Computed values

According to PET-OMATPES (a learned potential that was trained on r2SCAN), at its own relaxed structure and not DFT's, δ-hafnium(III) nitride has a unit-cell volume of 91.84 Å³ and a number of formula units Z of 4.